Calculated properties

Hf$_{3}$N$_{2}$ (#12)
functional: DFT-r2SCAN
unit cell volume: 137.6 Å³
number of atoms in the cell: 10

rock-salt NaF (#225)
functional: B3LYP
unit cell volume: 100.2 Å³
number of atoms in the cell: 8

PdPt$_{3}$Ge$_{2}$Si$_{2}$ (#6)
functional: DFT-PBEsol
unit cell volume (Z = 1): 123.7 Å³

C$_{8}$H$_{4}$N$_{16}$O$_{2}$ (#14)
functional: r²SCAN+rVV10
unit cell volume: 652.8 Å³
number of atoms in the cell: 60
volume per atom: 10.88 Å³

geikielite (MgTiO3) (R-3)
functional: DFT-PBE
unit cell volume (hexagonal axes, Z = 6): 315.6 Å³

Tl4CdHgSe4 (P2/m)
functional: DFT-r2SCAN
unit cell volume: 311.4 Å³
number of atoms in the cell: 10
volume per atom: 31.14 Å³

monoclinic CoGe
functional: SevenNet-l3i5 (machine-learned potential)
unit cell volume (16 atoms): 214.8 Å³
volume per atom: 13.42 Å³

CrSiP2ON5 (Cm)
functional: DFT-r2SCAN
unit cell volume: 177.2 Å³
number of formula units Z: 2

MgZnNiPtS$_{4}$ (#7)
functional: r²SCAN+rVV10
unit cell volume (16 atoms): 279.8 Å³

Ca2AlNbO6 (Fm-3m)
functional: DFT-PBEsol
unit cell volume: 448.7 Å³
number of formula units Z: 4

In4NSb3 (P3m1)
functional: SevenNet-0 (machine-learned potential)
unit cell volume: 244.2 Å³
number of atoms in the cell: 8

SrPd$_{2}$Sb (#62)
functional: DFT-r2SCAN
unit cell volume (Z = 4): 360.8 Å³
volume per atom: 22.55 Å³

RbSbTeO$_{6}$ (#163)
functional: DFT-r2SCAN
unit cell volume (18 atoms): 305.1 Å³
volume per atom: 16.95 Å³

CsTiF$_{3}$ (#187)
functional: DFT-r2SCAN
unit cell volume: 179.0 Å³
number of atoms in the cell: 10

Zr2NbN3 (Immm)
functional: DFT-r2SCAN
unit cell volume (Z = 2): 139.3 Å³

Rh3Al (P4/mbm)
functional: DFT-PBEsol
unit cell volume (Z = 2): 108.1 Å³
volume per atom: 13.51 Å³

AlN (Fm-3m)
functional: DFT-r2SCAN
unit cell volume: 65.64 Å³
number of atoms in the cell: 8

monoclinic Sr$_{2}$ZnWO$_{6}$
functional: DFT (LDA)
unit cell volume: 241.6 Å³
number of atoms in the cell: 20

Bi$_{2}$ZnTiO$_{6}$ (#99)
functional: DFT-r2SCAN
unit cell volume: 134.5 Å³
number of atoms in the cell: 10

SrHfRu$_{6}$Si$_{4}$ (#191)
functional: SevenNet-0 (machine-learned potential)
unit cell volume: 193.6 Å³
number of atoms in the cell: 12
volume per atom: 16.14 Å³

Ba$_{2}$Cu$_{3}$Se$_{5}$ (#65)
functional: MACE-MPA-0 (machine-learned potential)
unit cell volume: 557.2 Å³
number of atoms in the cell: 20

gray antimony (Sb)
functional: DFT-r2SCAN
unit cell volume (hexagonal axes, 6 atoms): 187.7 Å³

UGa (P-6m2)
functional: DFT-PBEsol
unit cell volume: 36.34 Å³
number of formula units Z: 1
volume per atom: 18.17 Å³

Ag$_{2}$InBS$_{4}$ (#82)
functional: HSEsol
unit cell volume (16 atoms): 313.4 Å³